Simulation summary

crystal; space group; system; functional; relative coherence contribution to the lattice thermal conductivity at 200 K (BTE, machine-learned potential) [%]; relative weight of the four-phonon channel in the scattering of phonons that carry heat, from MLIP-based Boltzmann transport at 200 K [%]; phonon mean free path at 50% cumulative lattice thermal conductivity at 200 K (BTE, machine-learning potential) [nm]
Rb3MoO4F; R3m; temperature: 200; Boltzmann equation in PET-MAD, on a structure that the potential relaxed and DFT didn't; 20; 26; 5.9